First-principles data

We ran DFT-PBE on PbY3C (Pm-3m) and found that its unit-cell volume (Z = 1) is 118.9 Å³.
We ran PET-OMAD-S (machine-learned potential) on GaMo2W (P42/mmc) and found that its unit-cell volume is 119.4 Å³ and its number of atoms in the cell is 8.
When As2Se3 (P-3m1) is calculated with PBEsol+D3(BJ), the unit cell volume is 109.9 Å³ and the number of atoms in the cell is 5.
When IrHfGe (Pnma) is calculated with DFT (r2SCAN), the volume of the unit cell is 202.3 Å³ and the number of formula units Z is 4.
When Zr3FeZn2 (P4/mmm) is calculated with PET-OMat-S (machine-learned potential), the conventional cell volume is 106.8 Å³ and the number of formula units Z is 1.
When WTiGe (R3m) is calculated with DFT-PBE, the unit cell volume (hexagonal axes, Z = 3) is 147.4 Å³.
We ran PET-OMat-S (machine-learned potential) on Sn4GaCa (Immm) and found that its volume of the unit cell (12 atoms) is 326.6 Å³ and its volume per atom is 27.22 Å³.
We ran DFT-PBEsol on CdSnMg2Te4 (C2/m) and found that its volume of the unit cell is 439.9 Å³, its number of atoms in the cell is 16 and its volume per atom is 27.49 Å³.
When Zn4Au4Y2CaSr (C2/m) is calculated with hybrid DFT (HSE06), the conventional cell volume is 545.2 Å³, the number of formula units Z is 2 and the volume per atom is 22.72 Å³.
We ran DFT (r2SCAN) on LaPtGe2Sn (I4mm) and found that its unit cell volume (Z = 2) is 221.7 Å³.
We ran PET-MAD-S 1.6+D3(BJ) (machine-learned potential) on brucite MgH2O2 (P-3m1) and found that its conventional cell volume is 39.02 Å³ and its number of atoms in the cell is 5.
We ran DFT (r2SCAN) on NdLi3Se3 (R-3) and found that its cell volume V (hexagonal axes, Z = 6) is 980.7 Å³ and its volume per atom is 23.35 Å³.
We ran PBE+U on Cs2Sb2Ni2O7 (P-3m1) and found that its volume of the conventional unit cell is 274.4 Å³ and its number of atoms in the cell is 13.
We ran DFT (r2SCAN) on Ga2STe2 (Imm2) and found that its cell volume V (10 atoms) is 291.8 Å³.
We ran hybrid DFT (HSE06) on LiCsTeBr4Cl2 (C2) and found that its conventional cell volume (18 atoms) is 677.1 Å³ and its volume per atom is 37.61 Å³.
When TiCrN (P4/nmm) is calculated with hybrid DFT (HSE06), the unit cell volume is 60.52 Å³ and the number of atoms in the cell is 6.
We ran DFT-PBE on ScNiP (Pnma) and found that its unit cell volume is 168.2 Å³, its number of formula units Z is 4 and its volume per atom is 14.02 Å³.
We ran r²SCAN+SOC on WMoB (Cmcm) and found that its cell volume V is 146.5 Å³ and its number of formula units Z is 4.
When Ti2Ta3C3Sn2 (P3m1) is calculated with DFT-PBEsol, the volume of the conventional unit cell (10 atoms) is 172.6 Å³ and the volume per atom is 17.26 Å³.
We ran DFT (r2SCAN) on Zr3Ag2Al (P4/mmm) and found that its unit cell volume is 116.8 Å³ and its number of formula units Z is 1.
We ran DFT (r2SCAN) on IrCoGe (Pnma) and found that its unit cell volume (12 atoms) is 157.7 Å³ and its volume per atom is 13.14 Å³.
When Bi2GeO5 (Cmc21) is calculated with DFT (r2SCAN), the unit cell volume (32 atoms) is 468.8 Å³.
When Ag2Sc2Te3Se (Pc) is calculated with PET-OMAD-S (machine-learned potential), the unit cell volume is 495.5 Å³, the number of atoms in the cell is 16 and the volume per atom is 30.97 Å³.
When Al2GaTe3 (C2/m) is calculated with HSE06+D3, the unit cell volume (Z = 4) is 702.2 Å³.